Simulation summary

compound	symmetry	system	method	remark	result
Mn5GePo3	P4/nmm	-	r²SCAN+rVV10	-	formation energy per atom -0.27 eV per atom
InGa$_3$N$_2$As$_2$	Pm	neutral As vacancy (V$_{As}$) (next to 4 Ga), vs. pure elements, 32 atoms/cell	r2SCAN meta-GGA	-	ΔE$_f$ 1.23 eV
Sr(OH)I	Pnma	-	r²SCAN, without spin-orbit coupling, over all directions	-	electron band mass 0.33 m₀
A15 V$_3$Ga	-	-	PBEsol+DMFT	-	largest paramagnetic-state d-shell local moment at long times 0.441 μB; largest unscreened (instantaneous) d-shell local moment 1.919 μB; mass enhancement m*/m 1.403
AgZn2GaS4	I-42m	-	r2SCAN meta-GGA	-	root-mean-square displacement of Ag along one axis at 0 K 0.051 Å; root-mean-square displacement of Zn along one axis at 0 K 0.049 Å; root-mean-square displacement of Ga along one axis at 0 K 0.043 Å; root-mean-square displacement of S along one axis at 0 K 0.050 Å
Sn2SeS3	Pmn21	-	r²SCAN with spin–orbit coupling	-	SOC-induced valence-band spin splitting 4 meV; spin splitting Δ$_{CB}$ 15 meV; spin-splitting coefficient α for conduction electrons 0.32 eV Å
orthorhombic Ga$_2$Se$_3$	-	-	r²SCAN+rVV10 and r²SCAN	-	square of the largest thickness-shear coupling factor k 2.0 %; maximum clamped-film piezoelectric constant e$_{31}$,f 0.17 C m⁻²; energy harvesting figure of merit in the optimum orientation 0.3 GPa
SmB₃O₆ (samarium metaborate)	#15	holes	HSE06 hybrid DFT	-	Seebeck coefficient at 900 K and a carrier concentration of 1e+18 cm⁻³ 784 uV/K; Seebeck coefficient at 900 K and a carrier concentration of 1e+19 cm⁻³ 586 uV/K; Seebeck coefficient at 900 K and a carrier concentration of 1e+20 cm⁻³ 389 uV/K; Seebeck coefficient at 900 K and a carrier concentration of 1e+21 cm⁻³ 197 uV/K
Ag$_2$HfF$_6$	P$\bar{6}$2m	n-type carriers	HSE06 with spin–orbit coupling	-	Seebeck coefficient at room temperature and a carrier concentration of 1e+18 cm⁻³ -417 uV/K; Seebeck coefficient at room temperature and a carrier concentration of 1e+19 cm⁻³ -226 uV/K; Seebeck coefficient at room temperature and a carrier concentration of 1e+20 cm⁻³ -75 uV/K
CrNi$_9$Sb$_2$	P4/mmm	-	r2SCAN meta-GGA	-	Cr–Ni nearest-neighbor distance 2.49 Å; Ni–Ni nearest-neighbor distance 2.49 Å; Ni–Sb nearest-neighbor distance 2.58 Å
Sc$_3$PtGa$_5$	P$\bar{6}$2m	(10$\bar{1}$0) surface plane, 17.2 Å thin film	DFT (PBEsol)	-	vacuum work function 3.80 eV
Al$_{0.89}$Si$_{0.11}$O$_{0.622}$N$_{0.622}$ glass	-	-	r²SCAN+rVV10	a learned potential made the glass; this method failed its lab check; its conductivities tend to be low	κ$_{AF}$ at 100 K 0.552 W m⁻¹ K⁻¹; κ$_{AF}$ at 150 K 0.899 W m⁻¹ K⁻¹; κ$_{AF}$ at 200 K 1.17 W m⁻¹ K⁻¹; κ$_{AF}$ at 250 K 1.37 W m⁻¹ K⁻¹; κ$_{AF}$ at 400 K 1.70 W m⁻¹ K⁻¹; κ$_{AF}$ at 500 K 1.81 W m⁻¹ K⁻¹